First-principles data

Compound & Symmetry & Theory & Result \\
\hline
Ca3SnTe4 & P4/mmm & r2SCAN+rVV10 shifted to the HSE06 gap & n∞ 3.43; ε∞ 11.8; long-wavelength Δn 0.843; Δn at 589 nm 1.319; direct optical absorption onset E_onset at 1 μm⁻¹ 1.00 eV \\
Rb2NiWS4 & Fddd & r2SCAN+rVV10 shifted to the HSE06 gap & n∞ 2.41; ε∞ 5.81; index of refraction at 589 nm 3.01; long-wavelength Δn 0.525; Δn at 589 nm 0.660; direct optical absorption onset E_onset at 1 μm⁻¹ 2.09 eV \\
Ba2Sb2O2Se3 & C2/m & r2SCAN+rVV10 shifted to the HSE06 gap & n∞ 3.07; ε∞ 9.44; index of refraction at 589 nm 4.24; long-wavelength Δn 1.227; Δn at 589 nm 3.322; direct optical absorption onset E_onset at 1 μm⁻¹ 1.50 eV \\
Tl3PrSm2Se6 & C2/m & r2SCAN+rVV10 shifted to the HSE06 gap & n∞ 2.74; ε∞ 7.52; index of refraction at 589 nm 3.02; long-wavelength Δn 0.047; Δn at 589 nm 0.062; direct optical absorption onset E_onset at 1 μm⁻¹ 2.63 eV \\
Cu2NiF6 & C2/c & r2SCAN+U shifted to the HSE06 gap & n∞ 1.59; ε∞ 2.51; index of refraction at 589 nm 1.61; long-wavelength Δn 0.120; Δn at 589 nm 0.134; reciprocal dispersive power 40 \\
PbTmInCl6 & P-31c & r2SCAN+rVV10 shifted to the HSE06 gap & n∞ 1.90; ε∞ 3.62; index of refraction at 589 nm 1.96; long-wavelength Δn 0.049; Δn at 589 nm 0.053; reciprocal dispersive power 21 \\
ordered In0.25Al0.75Te & P6_3mc & r2SCAN+rVV10 shifted to the HSE06 gap & n∞ 2.80; ε∞ 7.83; index of refraction at 589 nm 3.14; long-wavelength Δn 0.107; Δn at 589 nm 0.058; direct optical absorption onset E_onset at 1 μm⁻¹ 2.49 eV \\
ordered Rb0.25Na0.75PaO3 & Im-3 & r2SCAN shifted to the HSE06 gap with spin–orbit coupling & n∞ 1.93; ε∞ 3.74; index of refraction at 589 nm 1.97; reciprocal dispersive power 36; direct optical absorption onset E_onset at 1 μm⁻¹ 5.01 eV; computed optical absorption onset relative to Eg 0.60 eV \\
CrPuO4(OH)2 & P-1 & r2SCAN shifted to the HSE06 gap & n∞ 2.84; ε∞ 8.07; index of refraction at 589 nm 2.73; long-wavelength Δn 1.036; Δn at 589 nm 1.298; direct optical absorption onset E_onset at 1 μm⁻¹ 1.39 eV \\
ThB12H12 & Cc & r2SCAN shifted to the HSE06 gap & n∞ 2.54; ε∞ 6.45; index of refraction at 589 nm 1.55; long-wavelength Δn 0.246; Δn at 589 nm 0.247; direct optical absorption onset E_onset at 1 μm⁻¹ 1.06 eV \\
LiPuI4 & P2/m & r2SCAN+rVV10 shifted to the HSE06 gap & n∞ 2.00; ε∞ 3.98; index of refraction at 589 nm 2.06; long-wavelength Δn 0.068; Δn at 589 nm 0.079; reciprocal dispersive power 21 \\
SrGeOSe2 & P2_12_12_1 & r2SCAN shifted to the HSE06 gap & n∞ 2.16; ε∞ 4.69; index of refraction at 589 nm 2.26; long-wavelength Δn 0.164; Δn at 589 nm 0.192; reciprocal dispersive power 16 \\
ordered Sn0.5Ge0.5Se & R3m & r2SCAN+rVV10 shifted to the HSE06 gap & n∞ 3.81; ε∞ 14.5; index of refraction at 589 nm 4.25; long-wavelength Δn 0.122; Δn at 589 nm 0.699; direct optical absorption onset E_onset at 1 μm⁻¹ 1.40 eV \\
Fe3V2W(PO4)6 & R3 & r2SCAN+U shifted to the HSE06 gap & n∞ 1.90; ε∞ 3.60; index of refraction at 589 nm 1.52; long-wavelength Δn 0.182; Δn at 589 nm 0.618; direct optical absorption onset E_onset at 1 μm⁻¹ 1.62 eV \\
ZnSnSbAs & Cc & r2SCAN+rVV10 shifted to the HSE06 gap & n∞ 3.81; ε∞ 14.5; index of refraction at 589 nm 4.42; long-wavelength Δn 0.338; Δn at 589 nm 0.930; direct optical absorption onset E_onset at 1 μm⁻¹ 0.68 eV \\
C14H30CoN2O16 & P-1 & r2SCAN+U+rVV10 shifted to the HSE06 gap & n∞ 1.66; ε∞ 2.76; index of refraction at 589 nm 1.69; long-wavelength Δn 0.157; Δn at 589 nm 0.179; reciprocal dispersive power 30 \\
Rb2TaI2Br4 & Fmmm & r2SCAN+rVV10 shifted to the HSE06 gap & n∞ 2.01; ε∞ 4.05; index of refraction at 589 nm 2.12; long-wavelength Δn 0.094; Δn at 589 nm 0.128; direct optical absorption onset E_onset at 1 μm⁻¹ 1.63 eV \\
CsTl2ZnBr5 & I4/mcm & r2SCAN shifted to the HSE06 gap with spin–orbit coupling & n∞ 2.04; ε∞ 4.18; index of refraction at 589 nm 2.13; long-wavelength Δn 0.038; Δn at 589 nm 0.054; reciprocal dispersive power 17 \\
ordered Cs2Rb0.5Na0.5Sb & P-6m2 & r2SCAN+rVV10 shifted to the HSE06 gap & n∞ 2.61; ε∞ 6.83; index of refraction at 589 nm 3.17; long-wavelength Δn 0.040; Δn at 589 nm 0.062; direct optical absorption onset E_onset at 1 μm⁻¹ 1.18 eV \\
ZnCrSnF6 & Cc & r2SCAN+U shifted to the HSE06 gap & n∞ 1.61; ε∞ 2.58; index of refraction at 589 nm 1.63; long-wavelength Δn 0.011; Δn at 589 nm 0.014; reciprocal dispersive power 33 \\
CaAg2PdF6 & C2/m & r2SCAN shifted to the HSE06 gap & n∞ 1.74; ε∞ 3.02; index of refraction at 589 nm 1.78; long-wavelength Δn 0.064; Δn at 589 nm 0.080; reciprocal dispersive power 22 \\
Rb3ErTm2Te6 & C2/m & r2SCAN+rVV10 shifted to the HSE06 gap & n∞ 2.46; ε∞ 6.05; index of refraction at 589 nm 2.72; long-wavelength Δn 0.141; Δn at 589 nm 0.243; direct optical absorption onset E_onset at 1 μm⁻¹ 3.02 eV \\
Na2AgNdI6 & R3 & r2SCAN+rVV10 shifted to the HSE06 gap & n∞ 1.99; ε∞ 3.97; index of refraction at 589 nm 2.07; long-wavelength Δn 0.070; Δn at 589 nm 0.084; reciprocal dispersive power 18 \\
MgMn2(PO4)2F2 & P1 & r2SCAN+U shifted to the HSE06 gap & n∞ 1.74; ε∞ 3.03; index of refraction at 589 nm 1.79; long-wavelength Δn 0.122; Δn at 589 nm 0.135; reciprocal dispersive power 18 \\